[r²SCAN+rVV10] tetragonal Ta3Te2 (I4/mmm): exfoliation energy normalised by in-plane area = 30.3 meV/Å^2, exfoliation energy without dispersion correction = 8.07 meV/Å^2